Simulation summary

BaMgSn2Se6 in P1; r2SCAN meta-GGA; mass density: 4.67 g cm⁻³; ΔE vs. competing phases: 41 meV/atom; E_coh: 3.55 eV atom⁻¹